Computed values

| compound | space group | case | theory | harmonic heat capacity at 298 K by a learned potential [J/(mol K)] |
|---|---|---|---|---|
| Zr3Be3Si2B | P-62m | - | a learned potential, harmonic, at constant volume, without any electrons' part, on a structure that the potential relaxed and DFT didn't | 168.3 |
| KNbS5 | P2_1/c | - | a learned potential, harmonic, at constant volume, without any electrons' part, on a structure that the potential relaxed and DFT didn't | 154.7 |
| Al2O5Sr2 | P-1 | - | PET-MAD, harmonic, at constant volume, on a structure that the potential relaxed and DFT didn't | 166.5 |
| Ag2AlGe3Sn3 | Pmma | - | PET-MAD, harmonic, at constant volume, on a structure that the potential relaxed and DFT didn't | 214.2 |
| ZnMoO4 | P2/c | - | a learned potential, harmonic, at constant volume, without any electrons' part, on a structure that the potential relaxed and DFT didn't | 111.0 |
| Gd2O5Sr2 | Pbam | - | PET-OMat, harmonic, at constant volume, on a structure that the potential relaxed and DFT didn't | 196.2 |
| WCu3As4 | Cm | - | PET-MAD, harmonic, at constant volume, on a structure that the potential relaxed and DFT didn't | 188.8 |
| MoN5Y3 | Pnma | - | PET-MAD, harmonic, at constant volume, on a structure that the potential relaxed and DFT didn't | 174.6 |
| Ge3Pd2Ta | Pmc2_1 | - | PET-MAD, harmonic, at constant volume, on a structure that the potential relaxed and DFT didn't | 142.2 |
| Al2TeO6 | P42/mnm | - | a learned potential, harmonic, at constant volume, without any electrons' part, on a structure that the potential relaxed and DFT didn't | 143.1 |
| As16Ba15GdKSr7 | P1 | - | a learned potential, harmonic, at constant volume, without any electrons' part, on a structure that the potential relaxed and DFT didn't | 976 |
| BaTi15C12O6 | P-31m | element: Ba | a learned potential, harmonic, at constant volume, without any electrons' part, on a structure that the potential relaxed and DFT didn't | 592 |
| In2SnTi | P2/m | - | PET-OMat, harmonic, at constant volume, on a structure that the potential relaxed and DFT didn't | 96.8 |
| AlBiSc2Te5 | Pm | - | PET-MAD, harmonic, at constant volume, on a structure that the potential relaxed and DFT didn't | 215.1 |
| Y7CdIn8Te16 | R-3m | element: Cd | a learned potential, harmonic, at constant volume, without any electrons' part, on a structure that the potential relaxed and DFT didn't | 784 |
| BaNS4V3 | Pmmn | - | PET-OMat, harmonic, at constant volume, on a structure that the potential relaxed and DFT didn't | 197.1 |
| BPd3 | Pnma | - | a learned potential, harmonic, at constant volume, without any electrons' part, on a structure that the potential relaxed and DFT didn't | 89.2 |
| Fe3GeSc2Ta2 | Pn-3m | element: Ge | a learned potential, harmonic, at constant volume, on a structure that the potential relaxed and DFT didn't | 186.4 |
| CrGeY6 | Amm2 | - | PET-OMat, harmonic, at constant volume, on a structure that the potential relaxed and DFT didn't | 194.4 |
| In2PdSe4 | P2_1/c | - | PET-MAD, harmonic, at constant volume, on a structure that the potential relaxed and DFT didn't | 167.3 |
| NbS6SiSn2 | P1 | - | PET-MAD, harmonic, at constant volume, on a structure that the potential relaxed and DFT didn't | 223 |
| Ba2Cu2Gd2O11Ti2 | Pmc2_1 | - | a learned potential, harmonic, at constant volume, without any electrons' part, on a structure that the potential relaxed and DFT didn't | 380 |
| Hf6NiSb2 | P-62m | - | a learned potential, harmonic, at constant volume, without any electrons' part, on a structure that the potential relaxed and DFT didn't | 216.0 |
| CdLa6Y | R32 | - | a learned potential, harmonic, at constant volume, without any electrons' part, on a structure that the potential relaxed and DFT didn't | 197.6 |
| Au2S4Sc2Sn | Cm | - | PET-MAD, harmonic, at constant volume, on a structure that the potential relaxed and DFT didn't | 209.7 |
| BiCaCl6K | P-31c | - | a learned potential, harmonic, at constant volume, without any electrons' part, on a structure that the potential relaxed and DFT didn't | 214.2 |
| Hf2O6Pd | Pnma | - | PET-MAD, harmonic, at constant volume, on a structure that the potential relaxed and DFT didn't | 165.6 |
| N3YZr2 | P-3m1 | element: N | a learned potential, harmonic, at constant volume, without any electrons' part, on a structure that the potential relaxed and DFT didn't | 117.6 |
| YCrTeO6 | P312 | - | a learned potential, harmonic, at constant volume, without any electrons' part, on a structure that the potential relaxed and DFT didn't | 159.3 |
| GaLuO | P4/nmm | - | PET-MAD, harmonic, at constant volume, on a structure that the potential relaxed and DFT didn't | 65.7 |
| Te3W2 | Cm | - | PET-MAD, harmonic, at constant volume, on a structure that the potential relaxed and DFT didn't | 120.5 |
| As4Ni15Sb2 | P6_3cm | element: Sb | a learned potential, harmonic, at constant volume, without any electrons' part, on a structure that the potential relaxed and DFT didn't | 489 |